First-principles data

At the r2SCAN+rVV10 with HSE06 band edges level, tellurium-site fluorine (F(Te)) in SnCdCu2Te3S (Cm) (4b position, fractional coordinates 0.13, 0.25, 0.76, optimal growth conditions for forming the defect) shows a defect formation energy with E_F halfway between the VBM and CBM of 1.39 eV.